First-principles data

formula	space group	functional	result
Ga2TeSeS	Cc	r2SCAN+rVV10	phonon entropy at 50 K 28.0 J/(mol K); phonon entropy at 100 K 70.0 J/(mol K); phonon entropy at 200 K 135.5 J/(mol K); phonon entropy at 298 K 180.0 J/(mol K); phonon entropy at 600 K 264.0 J/(mol K); phonon entropy at 1000 K 327.0 J/(mol K)
Ba3Te2O9	No. 167	DFT-r2SCAN	heat capacity C_v at 50 K 73 J/(mol K); heat capacity C_v at 100 K 141 J/(mol K); heat capacity C_v at 200 K 228 J/(mol K); heat capacity C_v at 298 K 276 J/(mol K); heat capacity C_v at 600 K 326 J/(mol K); heat capacity C_v at 1000 K 340 J/(mol K)